Computed values

Ti3Zn2O8 (P4332)
functional: r²SCAN
conventional cell volume (52 atoms): 587.6 Å³